DFT results

When monoclinic ordered NaSbSe₁.₅S₀.₅ (Pm) is calculated with r²SCAN (remark: doubtful), the hole effective mass (harmonic mean over directions) is 0.941 mₑ.